DFT results

r²SCAN run on Ti4NbMn [C2/m, No. 12] finished: EFG V_zz (Nb) = 4.07 ×10²¹ V/m², EFG asymmetry (Nb) = 0.77, Nb quadrupolar coupling constant C_Q (absolute value) = 31.5 MHz, highest ν_NQR(Nb) = 4.98 MHz, EFG V_zz (Mn) = 2.85 ×10²¹ V/m², EFG asymmetry (Mn) = 0.01
r²SCAN run on Sc2Ti2Ge2N [I4/mmm] finished: EFG V_zz (Sc) = -3.12 ×10²¹ V/m², EFG asymmetry (Sc) = 0.04, Sc quadrupolar coupling constant C_Q (absolute value) = 16.6 MHz, highest ν_NQR(Sc) = 3.56 MHz, EFG V_zz (Ti) = -10.1 ×10²¹ V/m², EFG asymmetry (Ti) = 0.04
r²SCAN run on Rh2Pd13 [P-1, No. 2] finished: EFG V_zz (Rh) = 0.86 ×10²¹ V/m², EFG asymmetry (Rh) = 0.34
r²SCAN run on PrIr2B2 [Fddd] finished: EFG V_zz (B) = 1.20 ×10²¹ V/m², EFG asymmetry (B) = 0.96, B quadrupolar coupling constant C_Q (absolute value) = 1.18 MHz, highest ν_NQR(B) = 0.675 MHz
r²SCAN run on Ag3Au12Sn [P4/mmm, No. 123] finished: EFG V_zz (Sn) = 2.72 ×10²¹ V/m², EFG asymmetry (Sn) = 0.00
r²SCAN run on Nb4AlSb2 [I4/mcm, No. 140] finished: EFG V_zz (Nb) = 5.26 ×10²¹ V/m², EFG asymmetry (Nb) = 0.91, Nb quadrupolar coupling constant C_Q (absolute value) = 40.7 MHz, highest ν_NQR(Nb) = 6.30 MHz, EFG V_zz (Al) = 0.90 ×10²¹ V/m², EFG asymmetry (Al) = 0.00
r²SCAN run on Y2Ni3PtGe4 [P-4m2, No. 115] finished: EFG V_zz (Y) = 1.75 ×10²¹ V/m², EFG asymmetry (Y) = 0.16
r²SCAN+rVV10 run on C10H11BrN4 [P-1, No. 2] finished: EFG V_zz (Br) = 67.9 ×10²¹ V/m², EFG asymmetry (Br) = 0.04, Br quadrupolar coupling constant C_Q (absolute value) = 507 MHz, highest ν_NQR(Br) = 253 MHz